SOGGA predicts that tetragonal AlCo2GaMn2Rh2 (space group #115) (superlattice with a 1 + 1 repeat) has a net spin moment of 1.01 μB per atom.

r²SCAN predicts that tetragonal C2CoThY (space group #107) has a net spin moment of 0.00 μB per atom.

r²SCAN predicts that rhombohedral In4Si (space group #166) has a net spin moment of 0.00 μB per atom.

r²SCAN predicts that cubic CoNiV6 (space group #200) has a net spin moment of 0.00 μB per atom.

r²SCAN predicts that cubic AlMn2Mo (space group #225) has a net spin moment of 1.33 μB per atom.

r²SCAN+U predicts that monoclinic Cl6HgMnNa2 (space group #14) has a net spin moment of 0.00 μB per atom.

r²SCAN predicts that monoclinic C3Cr4Zn3Zr2 (space group #15) has a net spin moment of 0.00 μB per atom.

r²SCAN gives monoclinic DyTaO4 (dysprosium tantalate) (space group #13) (remark: 4f moments left out) a net spin moment of 0.00 μB per atom.